First-principles data

We ran r2SCAN+rVV10 on AgBiBr₄ [#10] and found that its ΔE_hull is 16 meV per atom, its cohesive energy of the solid is 2.61 eV/atom, its crystal density is 5.67 g/cm3 and its formation energy E_f calculated with spin–orbit coupling (SOC) is -0.608 eV/atom.

When N on the S site (NS) in Mg₂Zn₃SeS₄ [#119] (site 4f at 0 0.5 0.64) is calculated with r2SCAN with HSE06 band edges, the E(−1/0) - E_VBM is 0.84 eV and the E_CBM - E(−1/0) is 2.69 eV.

When ScMn₂ [#227] is calculated with PET-OMat-S (machine-learned potential), the softest optical mode frequency at q = 0 (negative if unstable) is 135.1 cm-1.

When a Hf₃Rh₅/ZnO(0001) Schottky junction is calculated with r2SCAN with HSE06 band edges (remark: this method failed its lab check), the ΦBn is -0.84 eV and the ΦBp is 3.34 eV.